| Crystal | Symmetry | Method | Result |
|---|---|---|---|
| C4H4BrCuO4PS | P2_1/c, monoclinic | r2SCAN+rVV10 | conduction-band effective mass along c 23 mₑ |
| LiYZnP2 | P3m1 | DFT-r2SCAN | electron effective mass in the ab plane 0.38 mₑ; conduction-band effective mass along c 1.2 mₑ |
| Mg6MnO8Zn | P4/mmm, tetragonal | r2SCAN+U | electron effective mass in the ab plane 0.35 mₑ; conduction-band effective mass along c 0.36 mₑ |
| Ag2Cl8RuTl | P2/m, monoclinic | r2SCAN+rVV10 | electron effective mass at 11° from [101] 6.8 mₑ; electron effective mass at 8° from [10−1] 27 mₑ |
| (NH4)4Rh(NO3)Cl6 | R32 | r2SCAN+rVV10 | electron effective mass in the ab plane 1.2 mₑ |
| C4H6AgN3 | I-42d, tetragonal | r2SCAN+rVV10 | electron effective mass in the ab plane 7.7 mₑ; conduction-band effective mass along c 1.9 mₑ |
| C5H10N10O2 | P-1 | r2SCAN+rVV10 | electron m* at 22° relative to the a axis 9.8 mₑ; electron effective mass at 21° from [110] 17 mₑ |
| AsFrSr | P4/nmm, tetragonal | r2SCAN+rVV10 | electron effective mass in the ab plane 0.20 mₑ; conduction-band effective mass along c 0.23 mₑ |
| AsBePSn | I2_12_12_1, orthorhombic | DFT-r2SCAN | electron effective mass along b 0.24 mₑ; a-axis electron effective mass 0.25 mₑ; conduction-band effective mass along c 1.7 mₑ |
| C20H18N4O12S2 | P-1, triclinic | r2SCAN+rVV10 | electron effective mass at 19° from [110] 2.6 mₑ; electron effective mass at 7° from [1−10] 3.4 mₑ |
| K2Li2PaSe4 | C2/m, monoclinic | r2SCAN+rVV10 | electron effective mass along b 2.6 mₑ; me* at 6° from c 25 mₑ |
| F5Pd2Rb | Imma, orthorhombic | DFT-r2SCAN | conduction-band effective mass along c 4.2 mₑ; a-axis electron effective mass 5.2 mₑ; electron effective mass along b 7.3 mₑ |
| I6OSr4 | P6_3mc, hexagonal | r2SCAN+rVV10 | electron effective mass in the ab plane 0.84 mₑ; conduction-band effective mass along c 1.1 mₑ |
| Br5ClHfIn2 | I4mm, tetragonal | r2SCAN+rVV10 | electron effective mass in the ab plane 1.0 mₑ; conduction-band effective mass along c 6.2 mₑ |
| Ba10Bi9O30Y | P-1, triclinic | DFT-r2SCAN | electron m* at 16° relative to the a axis 0.33 mₑ; electron effective mass at 14° from the b axis 1.4 mₑ; effective electron mass at 13° to the ab-plane normal 3.5 mₑ |
| CaAg2F8 | C2/c | DFT-r2SCAN | electron effective mass along [101] 4.9 mₑ; electron effective mass along b 5.7 mₑ |
| F8HgK2Sr | P2/m, monoclinic | DFT-r2SCAN | electron effective mass along b 11 mₑ; me* at 15° from c 11 mₑ; effective electron mass at 15° to the a* axis 35 mₑ |
| BaTe5U2 | I4/mcm, tetragonal | r2SCAN+rVV10 | electron effective mass in the ab plane 3.1 mₑ |
| (C8H6O4)(C4H4N2) | P-1 | r2SCAN+rVV10 | electron effective mass at 18° from [1−1−1] 5.3 mₑ; electron effective mass at 4° from [110] 11 mₑ; electron effective mass at 26° from [1−11] 14 mₑ |
| Cd6Sb12Sr11 | C2/m, monoclinic | r2SCAN+rVV10 | a-axis electron effective mass 0.30 mₑ; electron effective mass along b 0.40 mₑ; me* (⊥ ab) 5.2 mₑ |
| C8H9CuF8N4Sb | P4/nmm | r2SCAN+rVV10 | electron effective mass in the ab plane 47 mₑ |
| Cl6KNiTl | P-31c, trigonal | r2SCAN+U+rVV10 | electron effective mass in the ab plane 1.5 mₑ; conduction-band effective mass along c 3.8 mₑ |
| Ge2ON2 | Cc | DFT-r2SCAN | effective electron mass at 4° to the ab-plane normal 0.26 mₑ; electron m* at 4° relative to the a axis 0.33 mₑ; electron effective mass along b 0.37 mₑ |
| Ca2O6RuY | P2_1/c, monoclinic | DFT-r2SCAN | effective electron mass at 9° to the ab-plane normal 0.82 mₑ; electron effective mass along b 1.4 mₑ; electron m* at 9° relative to the a axis 1.6 mₑ |
| CrO6Pb3 | Cmc2_1, orthorhombic | r2SCAN+rVV10 | conduction-band effective mass along c 1.5 mₑ; a-axis electron effective mass 2.2 mₑ; electron effective mass along b 2.4 mₑ |
| AgSbS2 | Fdd2 | DFT-r2SCAN | a-axis electron effective mass 0.28 mₑ; conduction-band effective mass along c 0.44 mₑ; electron effective mass along b 0.90 mₑ |
| AcNaSe2 | R-3m, rhombohedral | r2SCAN+rVV10 | electron effective mass in the ab plane 0.51 mₑ; conduction-band effective mass along c 0.55 mₑ |
| LiBaAlF6 | P21/c | DFT-r2SCAN | electron effective mass along b 0.53 mₑ; effective electron mass at 7° to the a* axis 0.59 mₑ; me* at 7° from c 0.65 mₑ |
| ordered Sb2Se0.75S2.25 | P-1, triclinic | r2SCAN+rVV10 | a-axis electron effective mass 0.18 mₑ; electron effective mass along b 1.0 mₑ; me* (⊥ ab) 6.1 mₑ |
| B2Ca3N4 | Cmce, orthorhombic | DFT-r2SCAN | electron effective mass along b 0.45 mₑ; a-axis electron effective mass 0.46 mₑ; conduction-band effective mass along c 0.54 mₑ |
| Ba3Ca3Mo2N8 | P212121 | DFT-r2SCAN | a-axis electron effective mass 0.77 mₑ; electron effective mass along b 1.7 mₑ; conduction-band effective mass along c 6.3 mₑ |
| CaCeRb2Se4 | P2/m, monoclinic | r2SCAN+rVV10 | electron effective mass along b 12 mₑ |